Within r²SCAN, Y5In3 (P63/mcm) is found to have an energy above hull of 21 meV/atom, a cohesive energy of 4.01 eV/atom, a states at Fermi level of 1.19 per eV per atom, an unenhanced Sommerfeld coefficient of 22.48 mJ/(mol K²) and a density of 5.56 g/cm³.

Within r²SCAN, AuMn<sub>4</sub>Ti<sub>5</sub> (P4/mmm) is found to have a cohesive energy of 4.17 eV/atom, a states at Fermi level of 0.69 per eV per atom, an unenhanced Sommerfeld coefficient of 16.4 mJ/(mol K²), a density of 7.65 g/cm³ and a formation energy with spin-orbit coupling of -0.203 eV/atom.

Within r²SCAN+rVV10, amorphous In<sub>0.8</sub>Al<sub>0.13</sub>Zn<sub>0.07</sub>O<sub>1.47</sub> (remark: a learned potential made the glass) is found to have a vibrational entropy at 300 K of 2.57 k_B per atom and a zero-point energy of 63.5 meV/atom.

Within r²SCAN, Zn<sub>4</sub>Pd<sub>4</sub>Mg<sub>3</sub> (I4/mmm) is found to have an energy above hull of 50 meV/atom, a cohesive energy of 3.00 eV/atom, a states at Fermi level of 0.32 per eV per atom, an unenhanced Sommerfeld coefficient of 8.2 mJ/(mol K²) and a density of 7.58 g/cm³.

Within r²SCAN, harmonic, at constant volume, PtCa<sub>2</sub>O<sub>4</sub> (Cmmm) is found to have a harmonic heat capacity at 298 K by r2SCAN of 135.8 J/(mol K).

Within PBEsol+DMFT, Pt<sub>2</sub>RuSc<sub>3</sub> (P-3m1) is found to have an electronic heat capacity coefficient γ of 8.034 mJ/(mol K²).

Within r²SCAN, In<sub>3</sub>Ti<sub>4</sub>Y<sub>2</sub>C<sub>3</sub> (C2/c) is found to have an energy above hull of 85 meV/atom, a cohesive energy of 5.49 eV/atom, a states at Fermi level of 0.37 per eV per atom, an unenhanced Sommerfeld coefficient of 10.6 mJ/(mol K²) and a density of 6.15 g/cm³.

Within r²SCAN, AlBa<sub>3</sub>F<sub>9</sub> (Pnma) is found to have an isochoric heat capacity (50 K) of 77 J/(mol K), an isochoric heat capacity (100 K) of 160 J/(mol K), an isochoric heat capacity (200 K) of 246 J/(mol K), an isochoric heat capacity (298 K) of 281 J/(mol K), an isochoric heat capacity (600 K) of 312 J/(mol K) and an isochoric heat capacity (1000 K) of 320 J/(mol K).

Within r²SCAN+rVV10, Tl3Ce2VSe6 (C2/m) is found to have an energy above hull of 48 meV/atom, a cohesive energy of 4.34 eV/atom, a states at Fermi level of 1.05 per eV per atom, an unenhanced Sommerfeld coefficient of 29.6 mJ/(mol K²), a density of 6.97 g/cm³ and a formation energy with spin-orbit coupling of -1.234 eV/atom.

PtFe<sub>3</sub>As<sub>8</sub> (P2/m) was studied in r²SCAN, where its energy above hull equals 37 meV/atom, its cohesive energy equals 3.76 eV/atom, its states at Fermi level equals 0.18 per eV per atom, its unenhanced Sommerfeld coefficient equals 5.2 mJ/(mol K²), its density equals 8.09 g/cm³ and its formation energy with spin-orbit coupling equals -0.210 eV/atom.

titanium monofluoride (TiF) (R-3m) was studied in PBEsol+DMFT, where its electronic heat capacity coefficient γ equals 1.634 mJ/(mol K²).

Within PET-OMAD-S (machine-learned potential), ordered Ga<sub>0.25</sub>Al<sub>0.75</sub>N (I-42m) is found to have a lowest optical phonon at the zone centre (negative if imaginary) of 249.6 cm⁻¹, a mean linear thermal expansion coefficient at 300 K of 3.227 10⁻⁶/K, a mean Grüneisen parameter at 300 K of 0.744, a heat capacity at constant pressure at 300 K of 32.18 J/(mol K) and an entropy at 298.15 K of 24.48 J/(mol K).

Pd<sub>5</sub>La<sub>3</sub>Si (Imma) was studied in r²SCAN, where its energy above hull equals 0.0 meV/atom, its cohesive energy equals 5.02 eV/atom, its states at Fermi level equals 0.47 per eV per atom, its unenhanced Sommerfeld coefficient equals 10.08 mJ/(mol K²) and its density equals 8.56 g/cm³.

Within PBEsol+DMFT, Ir<sub>3</sub>Cr (Pm-3m) is found to have an electronic heat capacity coefficient γ of 17.588 mJ/(mol K²).

HfZrO4 (Pmn21) was studied in PET-OMAD-S (machine-learned potential), where its lowest optical phonon at the zone centre (negative if imaginary) equals 76.35 cm⁻¹, its mean linear thermal expansion coefficient at 300 K equals 8.796 10⁻⁶/K, its mean Grüneisen parameter at 300 K equals 1.950, its heat capacity at constant pressure at 300 K equals 114.24 J/(mol K) and its entropy at 298.15 K equals 108.60 J/(mol K).

Hg<sub>2</sub>SiTe<sub>4</sub> (I-4) was studied in r²SCAN+rVV10, where its isochoric heat capacity (50 K) equals 93.1 J/(mol K), its isochoric heat capacity (100 K) equals 134.4 J/(mol K), its isochoric heat capacity (200 K) equals 159.6 J/(mol K), its isochoric heat capacity (298 K) equals 167.3 J/(mol K), its isochoric heat capacity (600 K) equals 172.9 J/(mol K) and its isochoric heat capacity (1000 K) equals 173.6 J/(mol K).

Ga<sub>4</sub>Zn<sub>3</sub>RhSr<sub>2</sub> (P-4m2) was studied in r²SCAN, where its energy above hull equals 65 meV/atom, its cohesive energy equals 2.93 eV/atom, its states at Fermi level equals 0.44 per eV per atom, its unenhanced Sommerfeld coefficient equals 10.3 mJ/(mol K²) and its density equals 6.29 g/cm³.

GeRuSi (Pnma) was studied in PBEsol+DMFT, where its electronic heat capacity coefficient γ equals 1.011 mJ/(mol K²).

PaNiCsSe<sub>3</sub> (P2<sub>1</sub>/m) was studied in r²SCAN+rVV10, where its energy above hull equals 63 meV/atom, its cohesive energy equals 4.75 eV/atom, its states at Fermi level equals 0.32 per eV per atom, its unenhanced Sommerfeld coefficient equals 4.56 mJ/(mol K²), its density equals 6.29 g/cm³ and its formation energy with spin-orbit coupling equals -1.315 eV/atom.

Within PBEsol+DMFT, Ru<sub>3</sub>WO<sub>8</sub> (Immm) is found to have an electronic heat capacity coefficient γ of 22.93 mJ/(mol K²).

In<sub>3</sub>Zr<sub>5</sub> (Fmmm) was studied in r²SCAN, where its energy above hull equals 66 meV/atom, its cohesive energy equals 4.76 eV/atom, its states at Fermi level equals 0.81 per eV per atom, its unenhanced Sommerfeld coefficient equals 15.20 mJ/(mol K²) and its density equals 7.44 g/cm³.

Within PBEsol+DMFT, Rh<sub>2</sub>ScSi<sub>2</sub> (I4/mmm) is found to have an electronic heat capacity coefficient γ of 5.615 mJ/(mol K²).

Within PET-OMat, harmonic, at constant volume, on a structure that the potential relaxed and DFT didn't, YLa<sub>5</sub>Ge<sub>4</sub> (R3) is found to have a harmonic heat capacity at 298 K by a learned potential of 244 J/(mol K).

Ga<sub>12</sub>ZrSc<sub>3</sub> (P4/mmm) was studied in r²SCAN, where its energy above hull equals 6 meV/atom, its cohesive energy equals 3.75 eV/atom, its states at Fermi level equals 0.37 per eV per atom, its unenhanced Sommerfeld coefficient equals 14.1 mJ/(mol K²) and its density equals 6.51 g/cm³.